Simulation summary

Calculations on LiMgCoNiGe$_2$ (Pmm2) with DFT-r2SCAN yield a unit cell volume (Z = 1) of 91.74 Å³.